With DFT (PBEsol), we obtain for Sr2Pd3ZnAlGa3 (Cm, monoclinic) a volume of 19.6 Å³ per atom. Calculations on AlHf2O3 (Cmmm, orthorhombic) with DFT (r2SCAN) yield a volume of 14.9 Å³ per atom. Calculations on MnSnF4 (C2, monoclinic) with r²SCAN+U+rVV10 yield a volume of 15.0 Å³ per atom. With DFT (r2SCAN), we obtain for Zr4Pd7Ga6 (Im-3m, cubic) a volume of 16.6 Å³ per atom.